DFT results

Pb3Au2O5F2 [I4/mmm] by PBEsol -> cell volume V 368.6 Å³, number of formula units Z 2, volume per atom 15.36 Å³
CsPbNpO6 [Imma] by r²SCAN -> unit cell volume 670.0 Å³, number of formula units Z 4, volume per atom 18.61 Å³
Ag2AuIn [I4/mmm] by r²SCAN -> unit cell volume 147.0 Å³, number of formula units Z 2, volume per atom 18.38 Å³
FeInCrF6 [C2] by r²SCAN+U -> unit-cell volume 294.5 Å³, number of atoms in the cell 18, volume per atom 16.36 Å³
Ca3Ni6PtB2 [R-3m] by r²SCAN -> volume of the conventional unit cell (hexagonal axes) 489.6 Å³, number of formula units Z 3
Mn2Co3Zn [P-3m1] by MACE-MPA-0 (machine-learned potential) -> unit-cell volume 141.7 Å³, number of atoms in the cell 12, volume per atom 11.81 Å³
Ti2TaMo5 [P42/mmc] by PBEsol -> conventional cell volume 248.3 Å³, number of formula units Z 2, volume per atom 15.52 Å³
Y3LuB4 [Cm] by r²SCAN -> unit-cell volume 288.1 Å³, number of atoms in the cell 16
NaLa(CN2)2 [I422] by r²SCAN -> unit cell volume 204.5 Å³, number of formula units Z 2
Cu2HgSnSe4 [Amm2] by MACE-MPA-0 (machine-learned potential) -> unit cell volume 411.5 Å³, number of atoms in the cell 16
MgBeZn2O4 [I-42m] by PBEsol -> unit cell volume (16 atoms) 165.9 Å³, volume per atom 10.37 Å³
ordered Mg0.5Zn0.5GeO3 [R3] by r²SCAN -> cell volume (hexagonal axes, 30 atoms) 293.5 Å³
Cs2ZnGe3Se8 [P212121] by r²SCAN+D4 -> cell volume 1714 Å³, number of atoms in the cell 56
Sr2ZrRuO6 [P4/mbm] by PBE -> conventional cell volume (20 atoms) 265.2 Å³
CoRuHf3Si4 [Cm] by HSE06 -> conventional cell volume (Z = 2) 277.7 Å³, volume per atom 15.43 Å³
AlPSiS [P3m1] by r²SCAN+D3(BJ)-ATM -> unit cell volume (4 atoms) 85.53 Å³
La3RhO6 [R-3] by HSE06 -> conventional cell volume (hexagonal axes) 925.8 Å³, number of atoms in the cell 60
YScCO [C2/m] by r²SCAN -> volume of the conventional unit cell (Z = 4) 248.1 Å³, volume per atom 15.50 Å³
Cs2HgI2F2 [I4/mmm] by r²SCAN+rVV10 -> unit cell volume (Z = 2) 440.9 Å³
SrWF6 [Fm-3m] by MS-B86bl -> cell volume 699.3 Å³, number of formula units Z 4
Mn2Ni3Au3 [Pmmm] by HSE06 (remark: doubtful) -> unit cell volume 118.9 Å³, number of atoms in the cell 8
dicobalt silicide [P-62m] by PBEsol -> unit-cell volume 93.37 Å³, number of formula units Z 3, volume per atom 10.37 Å³
TiWAl6 [P4/mmm] by PBE -> volume of the unit cell (8 atoms) 123.5 Å³
SrInAlTe4 [P4/nbm] by r²SCAN -> cell volume 501.1 Å³, number of atoms in the cell 14